First-principles data

With r2SCAN meta-GGA, we obtain for tinaksite (K2NaCa2TiSi7O19(OH)) a n(K 3p) per atom summed over filled states of 6.0, a potassium 3p band centre (filled states only, valence band top at zero) of -11.46 eV, a n(Ti 3d) per atom summed over filled states of 1.9, a titanium 3d band centre (filled states only, valence band top at zero) of -2.59 eV, a n(H 1s) per atom summed over filled states of 0.3 and a hydrogen 1s band centre (filled states only, valence band top at zero) of -6.72 eV.
Calculations on a Br dopant on a S site in indium(II) sulfide (R3m) (site 3a at 0 0 0.29) with HSE06 hybrid DFT yield a (+/0) defect level above the top of the valence band of 1.62 eV and a (+/0) defect level below the bottom of the conduction band of 0.03 eV.
With r2SCAN meta-GGA, we obtain for CuZnP2O7 (P-1) an effective hole mass mh parallel to [1−11] of 8.8 m0 and a hole effective mass along a direction 16° from [110] of 48 m0.
Calculations on Rb3K(CO3)2 (P-3m1) with r2SCAN meta-GGA yield a hole eff. mass (ab plane) of 3.6 m0.